crystal, symmetry, theory, unit cell volume [Å³], number of atoms in the cell, volume per atom [Å³]
orthorhombic Hf2NSnZr, "Cmcm, #63", r²SCAN, 355.8, 20, 17.79